Computed values

crystal	symmetry	method	states at the Fermi level [per eV per atom]
CoLa₄Pt	C2/c	r2SCAN meta-GGA	0.92